{"compound": "Fr₂AsOF₅", "space_group": "I4mm, No. 107", "system": "at 1.5 GPa", "method": "HSE06", "remark": "doubtful: two programs disagree under PBEsol", "min. As–1NN distance [angstrom]": 1.652}